Task: estimate the r²SCAN, from the optical spectrum result for tetragonal Al<sub>7</sub>Co<sub>2</sub>Fe<sub>2</sub> (No. 139).
Answer: Drude plasma frequency 2.10 eV

Task: estimate the r²SCAN, from the optical spectrum result for AuSnTe (Pca21).
Answer: Drude plasma frequency 3.72 eV